DFT results

r²SCAN + spin-orbit coupling gives ErBi2O4Cl [P4/mmm] an intrinsic electrical conductivity divided by the relaxation time at 900 K of 0.00015 ×10¹⁸ per Ω m s. PET-OMAD-S (machine-learned potential) gives BaSrIr2 [Pmc2_1, No. 26] a mean atomic volume of 28.5 Å^3/atom. hybrid DFT (HSE06) predicts that S incorporated on the F sublattice (S_F) in RhF3 [R-3c, No. 167] has a transition level ε(+/0) measured from the VBM of 0.57 eV, a donor ionization energy (+/0) of 2.57 eV, an acceptor ionization energy (0/-) of 3.03 eV and a transition level ε(0/-) measured down from the CBM of 0.12 eV. DFT (r2SCAN) predicts that Sc6RuRh [I4/mmm, No. 139] has a μ0M of 0.22 T and a degree of spin polarisation at the Fermi energy of 65 %.